Computed values

Within rev-vdW-DF2, tetragonal LaAgSb₂ (P4/nmm, #129) is found to have a unit-cell volume (Z = 2) of 217.2 Å³. Within SevenNet-0 (machine-learned potential), TiSi2 (Cmmm) is found to have a volume of the unit cell of 172.5 Å³ and a number of formula units Z of 4. Within HSEsol, trigonal Ca₈HfTi₇Te₈O₄₈ (P312, #149) is found to have a volume of the conventional unit cell (72 atoms) of 907.9 Å³. Within r²SCAN, rhombohedral SiB₆ (R-3m, #166) is found to have a volume of the unit cell (hexagonal axes, Z = 6) of 388.5 Å³.